DFT results

When Zr4AuC2Bi in P-6m2 is calculated with r²SCAN, the hyperbolic bandwidth is 0.00 eV and the mean interband ε″ (800–2500 nm) is 42.
We ran r²SCAN on BaPtGa4 in Cmcm, orthorhombic and found that its hyperbolic bandwidth is 0.00 eV and its mean interband ε″ (800–2500 nm) is 52.
When LaCu2GaSn in P4/nmm, tetragonal is calculated with r²SCAN, the hyperbolic bandwidth is 0.00 eV and the mean interband ε″ (800–2500 nm) is 26.
When La2Pd4GaSn3 in P-4m2 is calculated with r²SCAN, the hyperbolic bandwidth is 0.00 eV and the mean interband ε″ (800–2500 nm) is 30.
We ran r²SCAN on Mg2NiP in Amm2, orthorhombic and found that its hyperbolic bandwidth is 0.00 eV and its mean interband ε″ (800–2500 nm) is 29.
When Sr6Ag2Ga in Fmmm is calculated with r²SCAN, the hyperbolic bandwidth is 0.00 eV and the mean interband ε″ (800–2500 nm) is 30.
We ran r²SCAN on Ca2Ir3InGa4 in P-4m2, tetragonal and found that its hyperbolic bandwidth is 0.00 eV and its mean interband ε″ (800–2500 nm) is 45.
We ran r²SCAN on La2YS3 in I4/mmm and found that its hyperbolic bandwidth is 0.00 eV and its mean interband ε″ (800–2500 nm) is 7.9.
When TiNb3V8 in P3m1 is calculated with r²SCAN, the hyperbolic bandwidth is 0.00 eV and the mean interband ε″ (800–2500 nm) is 54.
When YAuGa5 in P4/mmm, tetragonal is calculated with r²SCAN, the hyperbolic bandwidth is 0.00 eV and the mean interband ε″ (800–2500 nm) is 47.
We ran r²SCAN on AgPdS4 in P2/c, monoclinic and found that its hyperbolic bandwidth is 0.00 eV and its mean interband ε″ (800–2500 nm) is 6.2.
We ran r²SCAN on Y2Ni4InSi3 in P-4m2, tetragonal and found that its hyperbolic bandwidth is 0.00 eV and its mean interband ε″ (800–2500 nm) is 26.
When Ca2Rh3Ga in R-3m, rhombohedral is calculated with r²SCAN, the hyperbolic bandwidth is 0.00 eV and the mean interband ε″ (800–2500 nm) is 42.
We ran r²SCAN on CaRh2 in P63/mmc and found that its hyperbolic bandwidth is 0.00 eV and its mean interband ε″ (800–2500 nm) is 46.
When Y3Mg3IrCu2 in P-62m, hexagonal is calculated with r²SCAN, the hyperbolic bandwidth is 0.00 eV and the mean interband ε″ (800–2500 nm) is 39.
When CaAg4Si2 in Cmmm, orthorhombic is calculated with r²SCAN, the hyperbolic bandwidth is 0.00 eV and the mean interband ε″ (800–2500 nm) is 19.